Calculations on MgAg2TeSe4 in Imma (-0.5% biaxial strain in the (010) plane) with TM yield a density of states within about 0.4 eV of the Fermi energy of 0.310 states/eV per atom.

With mBEEF, we obtain for In$_3$N$_2$P in P3m1 (+2% uniaxial strain along [11-20]) a density of states within about 0.4 eV of the Fermi energy of 0.062 states/eV per atom.

With r²SCAN, we obtain for CdPb$_2$SnTe$_4$ in Cccm a density of states within about 0.4 eV of the Fermi energy of 0.073 states/eV per atom and a configurational energy (I4/mmm ordering taken as zero) of -11.87 meV per atom.

With DFT-LDA, we obtain for C$_3$Ge$_5$Si$_4$ in Pm a density of states within about 0.4 eV of the Fermi energy of 0.095 states/eV per atom.

Calculations on ZrTiS3Se in Cm with rev-vdW-DF2 yield a density of states within about 0.4 eV of the Fermi energy of 0.220 states/eV per atom.

Calculations on In$_3$N$_2$Sb in P31m with r²SCAN yield a density of states within about 0.4 eV of the Fermi energy of 0.197 states/eV per atom.

Calculations on Ag$_8$Au$_2$In in C2/m with HSE yield a density of states within about 0.4 eV of the Fermi energy of 0.229 states/eV per atom.

Calculations on a $\mathrm{Ta_{Zr}}$ center in Zn$_3$Zr in Pm$\bar{3}$m (1 in 8) with HSEsol yield a density of states within about 0.4 eV of the Fermi energy of 0.491 states/eV per atom.

With r2SCAN+rVV10, we obtain for niobium ditelluride in P6$_3$/mmc a density of states within about 0.4 eV of the Fermi energy of 0.631 states/eV per atom.

Calculations on SeV$_3$ in I$\bar{4}$2m with DFT-LDA yield a density of states within about 0.4 eV of the Fermi energy of 0.978 states/eV per atom.

Calculations on CrTa$_2$Ti$_2$ in P$\bar{1}$ with HSE12s yield a density of states within about 0.4 eV of the Fermi energy of 0.865 states/eV per atom.

With r2SCAN+rVV10, we obtain for a $\mathrm{Ru_{Mg}}^{0}$ center in GaMgNiRu in Pmmm (32-atom cell) a density of states within about 0.4 eV of the Fermi energy of 0.419 states/eV per atom, a spin polarization around the Fermi energy of -2.91 %, a net spin magnetic moment per cell of 2.509 μB and a maximum atom-resolved spin moment of 1.487 μB.

Calculations on Ge$_2$NiPd in P2$_1$/m with r2SCAN+rVV10 yield a density of states within about 0.4 eV of the Fermi energy of 0.312 states/eV per atom.

With rev-vdW-DF2, we obtain for a $\mathrm{W_{Ti}}$ center in Cr$_2$Ti in Fd$\bar{3}$m (1 in 8) a density of states within about 0.4 eV of the Fermi energy of 0.709 states/eV per atom.

With LAK, we obtain for Ga$_5$HfMn$_2$ in I4/mmm (no spin) a density of states within about 0.4 eV of the Fermi energy of 0.904 states/eV per atom.

With LAK, we obtain for B2 RuAl in Pm-3m a density of states within about 0.4 eV of the Fermi energy of 0.772 states/eV per atom.

With r2SCAN+SOC, we obtain for a $\mathrm{v_{Zn}}^{0}$ center in AgPt$_2$Sc$_4$Zn in R$\bar{3}$m (32-atom cell) a density of states within about 0.4 eV of the Fermi energy of 0.613 states/eV per atom.

With r²SCAN, we obtain for MnFeCo2Pd6 in P21/m a density of states within about 0.4 eV of the Fermi energy of 0.617 states/eV per atom, a spin polarization around the Fermi energy of -56.71 % and a maximum atom-resolved spin moment of 4.191 μB.

Calculations on AsMg$_2$Ni$_3$ in R$\bar{3}$m with vdW-DF3-opt2 yield a density of states within about 0.4 eV of the Fermi energy of 0.501 states/eV per atom.

With HSE, we obtain for YNiPtB2C in Cmme (1 + 1 superlattice) a density of states within about 0.4 eV of the Fermi energy of 0.300 states/eV per atom.

With HSE, we obtain for Al$_2$Li$_3$MgZn$_6$ in R3m a density of states within about 0.4 eV of the Fermi energy of 0.215 states/eV per atom.

With optB88-vdW, we obtain for Co2Pd3Mn4 in C2/m a density of states within about 0.4 eV of the Fermi energy of 1.205 states/eV per atom, a spin polarization around the Fermi energy of 25.60 % and a maximum atom-resolved spin moment of 3.286 μB.

Calculations on a $\mathrm{Be_{Al}}$ center in nickel aluminum oxide in I4$_1$/amd (1 in 8) with GGA-PBEsol yield a density of states within about 0.4 eV of the Fermi energy of 0.366 states/eV per atom, a spin polarization around the Fermi energy of -99.60 %, a net spin magnetic moment per cell of 9 μB and a maximum atom-resolved spin moment of 1.623 μB.

Calculations on a $\mathrm{Au_{Hf}}$ center (15-fold site) in Ge$_3$Hf$_5$ in P6$_3$/mcm (1 in 20) with optB88-vdW yield a density of states within about 0.4 eV of the Fermi energy of 0.505 states/eV per atom.

With r²SCAN, we obtain for TaV$_4$ in I4/m a density of states within about 0.4 eV of the Fermi energy of 1.516 states/eV per atom and a highest zone-center phonon frequency of the computed cell of 222.3 1/cm.

Calculations on ZrRuFeSn in P4/nmm with GGA-PBEsol yield a density of states within about 0.4 eV of the Fermi energy of 0.363 states/eV per atom and a configurational energy (F$\bar{4}$3m ordering taken as zero) of -10.54 meV per atom.

With GGA-PBEsol, we obtain for CoCu$_8$Ni$_2$Ru in I4/mmm a density of states within about 0.4 eV of the Fermi energy of 0.844 states/eV per atom, a spin polarization around the Fermi energy of -11.34 %, an isotropic shear modulus μ (Hill approximation) of 69.53 GPa, a Hill-averaged Young's modulus of 186.3 GPa, an elastic stiffness coefficient c$_{11}$ of 241.8 GPa and an elastic stiffness coefficient c$_{12}$ of 176.7 GPa.

With HISS, we obtain for Co substituting for Ni in NbNi2Si2 in I4/mmm (1 in 10) a density of states within about 0.4 eV of the Fermi energy of 0.260 states/eV per atom, a spin polarization around the Fermi energy of -3.85 %, a net spin magnetic moment per cell of 2.386 μB and a maximum atom-resolved spin moment of 1.627 μB.

With GGA-PBEsol, we obtain for a $\mathrm{P_{As}}$ center in AsHfRh in Pnma (1 in 8) (remark: doubtful) a density of states within about 0.4 eV of the Fermi energy of 0.256 states/eV per atom.

With GGA-PBEsol, we obtain for MnMo$_2$TiV$_4$ in Pmmn (-2.4% biaxial strain in the (001) plane) a density of states within about 0.4 eV of the Fermi energy of 1.062 states/eV per atom, a strain energy per atom of 13.24 meV per atom and a mean in-plane stress σ$_∥$ (positive = tensile) of -6.648 GPa.

With GGA-PBEsol, we obtain for a $\mathrm{v_{Hf}}^{0}$ center (3-fold site) in C$_2$Hf$_3$Sb in P6$_3$/mmc (48-atom cell) a density of states within about 0.4 eV of the Fermi energy of 0.324 states/eV per atom.

With r2SCAN+D3(BJ), we obtain for Ca$_4$Cu$_5$Sn$_2$Zn in Amm2 a density of states within about 0.4 eV of the Fermi energy of 0.416 states/eV per atom.